Simulation summary

formula; functional; remark; Kubo-Greenwood resistivity at room temperature [μΩ·cm]
amorphous Ti49B31Ta20; DFT-r2SCAN; a learned potential made the glass; 202